Computed values

Task: estimate the r²SCAN result for ScTiPt6 (space group P4/mmm).
Answer: rigidity modulus 109 GPa, tensile modulus 284 GPa, Poisson's ratio 0.30, crystal density 17 g cm⁻³, K 238 GPa and universal anisotropy factor A_U 0.30

Q: What does r2SCAN+rVV10 give for Cu2WTe4 (space group P-42m) (at 600 K)?
A: The heat-carrier mean free path (median) is 27 nm, the median v_g (heat carriers) is 1.5 km/s and the median relaxation time τ of the heat carriers is 15 ps.

Q: What does r²SCAN give for VFePd6 (space group P4/mmm)?
A: The mean Bader basin volume V_Bader of V is 10.0 Å3, the mean Bader basin volume V_Bader of Fe is 10.9 Å3 and the mean Bader basin volume V_Bader of Pd is 15.8 Å3.

Q: What does r2SCAN+U shifted to the HSE06 gap give for Li3BiMnO6 (space group C2)?
A: The refractive index n for 589 nm light polarised almost normal to the a–b plane is 2.07, the refractive index at 589 nm for light polarized along b is 2.30 and the refractive index at 589 nm for light polarized at 7° to a is 2.32.

Task: estimate the r2SCAN+rVV10 result for Bi3 Se4 (space group R-3m).
Answer: maximum phonon frequency 159 cm⁻¹

Task: estimate the PBEsol+D3 result for Ag1 Cl5 K4 (100) (space group I4) (14.3-Å-thick slab).
Answer: surface electron affinity 1.81 eV

Q: What does r2SCAN+rVV10 give for amorphous Ta2O5-TiO2-Nb2O5 (40.9 mol% Ta2O5 and 5.1 mol% Nb2O5, balance TiO2) (remark: a learned potential made the glass)?
A: The minimum thermal conductivity κ_min at 300 K from the Cahill model is 0.86 W m⁻¹ K⁻¹, the glass-limit thermal conductivity from Cahill's formula for T ≫ Θ_D is 0.94 W m⁻¹ K⁻¹, the P-wave velocity V_P is 4.52 km/s and the transverse speed of sound is 2.44 km/s.

Q: What does r²SCAN give for Ag3 La2 Mg1 (space group P-3m1)?
A: The ε″ (interband, 0.5 eV) is 85, the ε″ (interband, 0.75 eV) is 51, the ε″ (interband, 1 eV) is 28, the ε″ (interband, 1.25 eV) is 23, the ε″ (interband, 1.5 eV) is 19 and the ε″ (interband, 2 eV) is 13.